Calculated properties

| Crystal | Symmetry | Method | Result |
|---|---|---|---|
| HfTiIr2 | Imma | r2SCAN | unit cell volume 258.2 Å³; number of formula units Z 4; volume per atom 16.14 Å³ |
| Mg2Cd6TeSSe6 | P1 | HSE06 | unit cell volume 457.8 Å³; number of formula units Z 1 |
| L12 PdAu3 | Pm-3m | vdW-DF-cx | unit cell volume 65.84 Å³; number of atoms in the cell 4 |
| fluorite CaF2 | - | r2SCAN+D3(BJ) | unit cell volume (Z = 4) 159.2 Å³ |
| A15 Nb3Sn | Pm-3n | PBEsol | unit cell volume (8 atoms) 145.1 Å³ |
| Cr4Ga | I4/m | r2SCAN | unit cell volume 117.9 Å³; number of atoms in the cell 10 |
| Mn6Zn2CN | P4/mmm | r2SCAN | unit cell volume 125.3 Å³; number of atoms in the cell 10 |
| ScV2CoH6 | Amm2 | PBE | unit cell volume 150.9 Å³; number of atoms in the cell 20 |
| Pb4Bi2O | I4/mmm | MACE-MPA-0 (machine-learned potential) | unit cell volume 419.9 Å³; number of formula units Z 2 |
| Mn2As5P3 | P1 | SevenNet-l3i5 (machine-learned potential) | unit cell volume 173.0 Å³; number of formula units Z 1; volume per atom 17.30 Å³ |
| Rb4IrO4 | C2/m | PBEsol | unit cell volume (18 atoms) 379.6 Å³ |
| Y3Co | Pnma | MACE-MPA-0 (machine-learned potential) | unit cell volume 415.2 Å³; number of atoms in the cell 16 |